Computed values

Formula & Space group & Case & Functional & Result \\
\hline
BaCaCu$_{2}$P$_{2}$ & P$\bar{3}$m1 & - & GGA-PBEsol & lowest ω$_{opt}$(Γ) (< 0 if imaginary) 92.73 cm^-1 \\
A15 Mo3Ga & Pm-3n & neutral Ga vacancy, Ga-rich & r2SCAN meta-GGA & unrelaxed formation energy E$_{f}$ 3.80 eV; ΔM$_{net}$ 0.0 Bohr magnetons \\
RhBiSe & P2$_{1}$3 & - & GGA-PBEsol & energy at which optical absorption first reaches 10 per micrometre 0.865 eV; reflectance (589 nm) 53.08 %; index of refraction at 589 nm 3.973; extinction coefficient κ (λ = 589 nm) 3.023; index of refraction at 193 nm 1.615; extinction coefficient κ (λ = 193 nm) 1.734 \\
Cs2MgCd2Te4 & C2/m & - & HSE06 hybrid DFT & calculated lowest direct bandgap 2.48 eV; calculated band gap with SOC 2.22 eV; calculated minimum direct band gap with spin-orbit coupling 2.22 eV \\